Computed values

AMSET without the carriers' screening of phonons (r2SCAN's bands fitted to HSE06's, with spin-orbit coupling) run on orthorhombic ordered Mg0.5Hg0.5Se (space group Pmn21) finished: share of polar phonons in the pure crystal's scattering of holes at 600 K = 95 %, ratio of the best axis's peak power factor with holes at 600 K by AMSET to the worst axis's at that doping = 11.6, peak power factor with holes at 600 K by AMSET along the best axis = 9.8 μW/(cm K²), conductivity with 10¹⁹ holes per cm³ at 600 K by AMSET = 12 S/cm, mobility with 10¹⁹ holes per cm³ at 600 K by AMSET = 8 cm²/(V s)